First-principles data

We ran r2SCAN+rVV10 on K₃Rh₂Cl₉ in P6₃/mmc, no. 194 and found that its hole mass (in the ab plane) is 7.6 m_e and its hole mass (along c) is 5.7 m_e.